trigonal Li3CuAg2At6 (P31m, #157) / PET-MAD-S 1.6 (machine-learned potential) / unit cell volume 433.9 Å³ / number of atoms in the cell 12
SrLa3SbSe4 (Cm) / r2SCAN / unit cell volume (Z = 2) 632.0 Å³
Ti4CS (F222) / PBE / unit cell volume 371.1 Å³ / number of atoms in the cell 24
trigonal Si3C2Ge (P3m1, #156) / PBEsol / unit cell volume 155.5 Å³ / number of formula units Z 2
monoclinic RbCu9MgMnSb4S13 (C2, #5) / HSE06 / conventional cell volume 1230 Å³ / number of formula units Z 2
rock-salt vanadium(III) nitride / r2SCAN0 / unit cell volume (8 atoms) 73.84 Å³
HfV2N (P4/nmm) / r2SCAN / unit-cell volume 101.9 Å³ / number of formula units Z 2
orthorhombic WAg (Cmmm, #65) / rVV10 / conventional cell volume 68.61 Å³ / number of atoms in the cell 4 / volume per atom 17.15 Å³
HfTiS4 (R-3m) / PBEsol / conventional cell volume (hexagonal axes) 304.2 Å³ / number of atoms in the cell 18
triclinic ScGaNb2O8 (P-1, #2) / r2SCAN / volume of the unit cell 267.8 Å³ / number of atoms in the cell 24
orthorhombic GaAl (Aem2, #39) / PBE / volume of the conventional unit cell (8 atoms) 160.3 Å³
hexagonal Ti3Si (P63/mmc, #194) / r2SCAN / conventional cell volume 123.5 Å³ / number of atoms in the cell 8
tetragonal Au5Ag (P4/mmm, #123) / MACE-MPA-0 (machine-learned potential) / cell volume V 108.3 Å³ / number of atoms in the cell 6 / volume per atom 18.04 Å³
trigonal bismuth sulphide (Bi2S3) (P-3m1, #164) / r2SCAN+D4 / unit cell volume 133.5 Å³ / number of formula units Z 1
monoclinic NaBa2Cu3S5 (C2/m, #12) / HSE06+D3 / unit-cell volume (44 atoms) 887.9 Å³ / volume per atom 20.18 Å³
monoclinic ZrWGe4 (P2, #3) / PET-MAD-S 1.6 (machine-learned potential) / volume of the conventional unit cell (18 atoms) 295.4 Å³
orthorhombic LiSiON (Pca21, #29) / r2SCAN / cell volume V (16 atoms) 156.3 Å³
hexagonal Ge2Sb2Te5 (P-3m1) / r2SCAN+D4 / cell volume V 284.5 Å³ / number of atoms in the cell 9
trigonal V3MoS5Se3 (P3m1, #156) / HSE06+D3(BJ) / cell volume V 207.1 Å³ / number of atoms in the cell 12
tetragonal BaRhGa (P4/nmm, #129) / r2SCAN+rVV10 / unit cell volume 158.0 Å³ / number of formula units Z 2
Co3Al4 (R-3m) / EAM (force field) / unit-cell volume (hexagonal axes, 21 atoms) 269.7 Å³ / volume per atom 12.84 Å³
HoSH (P-6m2) / PET-OMat-S (machine-learned potential) / unit-cell volume 44.79 Å³ / number of atoms in the cell 3
trigonal Ta5NbC3 (P31m, #157) / HSE06 / conventional cell volume 123.8 Å³ / number of formula units Z 1
tetragonal CuMoF4 (I41md, #109) / r2SCAN+U / unit cell volume 329.0 Å³ / number of atoms in the cell 24 / volume per atom 13.71 Å³
In3GaSe3S (Cm) / HSE06+D3 / cell volume (16 atoms) 448.9 Å³
orthorhombic TcIrSi3 (Pbcn, #60) / r2SCAN / unit-cell volume 564.0 Å³ / number of atoms in the cell 40
antiperovskite Cr3GaN (Pm-3m) / LDA / unit cell volume (5 atoms) 52.60 Å³
monoclinic Sc4Si2C (C2/m, #12) / r2SCAN / volume of the unit cell (14 atoms) 244.6 Å³
rhombohedral Ga2Al2PBi3 (R3m, #160) / r2SCAN / conventional cell volume (hexagonal axes) 698.3 Å³ / number of atoms in the cell 24
cubic Laves phase ScCo2 / MACE-MPA-0 (machine-learned potential) / unit cell volume (Z = 8) 327.6 Å³
trigonal BiCuTe2 (P3m1, #156) / r2SCAN+rVV10 / cell volume 116.4 Å³ / number of atoms in the cell 4
cubic Rb2PdH6 (Fm-3m, #225) / LDA / volume of the conventional unit cell (Z = 4) 565.6 Å³ / volume per atom 15.71 Å³